DFT results

* BaP8 (P-1): hybrid DFT (HSE06) calculated least direct gap 1.81 eV, calculated band gap with spin-orbit coupling 1.44 eV
* La₂YP₃ (I4/mmm, #139): r2SCAN+rVV10 reflectance (450 nm) 33 %, reflectance (550 nm) 32 %, reflectance (633 nm) 34 %, reflectance (650 nm) 34 %
* Pd4Cu3As (I4/mmm): DFT (r2SCAN) (remark: elastically unstable) elastic constant (C11) 269 GPa, elastic constant (C12) 86.2 GPa, elastic constant (C13) 143 GPa, elastic constant (C33) 231 GPa, elastic constant (C44) 57.6 GPa, elastic constant (C66) -4.6 GPa
* (101̄0)-oriented Ca₂Au₃Zn₆ surface (P6̄2m, #189), film 6.6 angstroms in thickness: PET-OMat-S (machine-learned potential) surface energy 0.8 J/m²
* DyMoO₄Cl (C2/m, #12), Zr_Dy: r2SCAN with HSE06 band edges (remark: further charges may be stable) zero phonon line (hole capture at charge 0) 2.38 eV, relaxation energy (hole capture at charge 0) 1.22 eV, mean phonon energy (hole capture at charge 0) 66 meV, lower bound on the Huang Rhys factor (hole capture at charge 0) 18.5, classical barrier to nonradiative capture (hole capture at charge 0) 0.28 eV, emission peak if radiative (hole capture at charge 0) 1.16 eV
* La3Ag4Al2 (C2/m): DFT (r2SCAN) interband ε2 (0.5 eV) 73, interband ε2 (0.75 eV) 54, interband ε2 (1 eV) 39, interband ε2 (1.25 eV) 29, interband ε2 (1.5 eV) 22, interband ε2 (2 eV) 13
* Au(111) on ZrO2(210) (polar orthorhombic hafnia structure): r2SCAN+rVV10 spacing 2.19 Å
* Li₂TlCrBr₆ (R3, #146): r2SCAN+U+rVV10 shifted to the HSE06 gap refractive index at long wavelengths 2.08, electronic permittivity 4.33, refractive index at 589 nm 2.26, birefringence at long wavelengths 0.009, birefringence at 589 nm 0.005, onset of direct absorption at 1 per μm 2.42 eV
* Sr₃TiVO₇ (I4mm, #107): r2SCAN+U shifted to the HSE06 gap calculated onset above band gap 2.22 eV, onset of direct absorption at 10 per μm 4.45 eV, direct absorption at 589 nm 0.00 per μm, efficiency of an ideal solar cell 0.5 μm thick by direct absorption 0.6 %
* monoclinic BiVO₄ (010) deposited on ZnPdF₆ (011̄2): r2SCAN+rVV10 work of separation 0.80 J/m², shortest distance across 2.04 Å, interface dipole -1.36 eV
* sapphire (alumina), Y_Al-Cl_O: DFT (r2SCAN) metastable transition level above valence band (+1/0) 7.18 eV
* Ca₄BiAsO (I4mm, #107): r2SCAN with spin–orbit coupling undoped Seebeck coefficient (600 K) -60 μV/K, undoped Seebeck coefficient (900 K) -49 μV/K
* FeCr₂SeS₃ (Cm, #8): hybrid DFT (HSE06) electronic permittivity 9.29, refractive index 3.05, birefringence 0.259, reflectance below the gap 0.256, electronic polarisability 21.6 Å³ per formula unit
* La2CuSi3 (Fmmm): DFT (r2SCAN) volume 21 Å³ per atom
* Mg₂RuSn (P6₃/mmc, #194), 119Sn nuclear gamma resonance (NGR) spectrum: DFT (r2SCAN) isomer shift against CaSnO3 or SnO2 (Sn) 1.73 mm/s, quadrupole splitting (Sn) -2.41 mm/s, field gradient Vzz (Sn) 29.1 ×10²¹ V/m², field gradient's asymmetry (Sn) 0.00
* thallium(I) hydroxide (P2₁, #4): r2SCAN+rVV10 electrons per atom (filled shells, Tl 6s) 1.6, band centre from the valence band top (filled shells, Tl 6s) -4.05 eV, electrons per atom (filled shells, Tl 6p) 0.9, band centre from the valence band top (filled shells, Tl 6p) -3.16 eV, electrons per atom (filled shells, O 2p) 4.9, band centre from the valence band top (filled shells, O 2p) -3.83 eV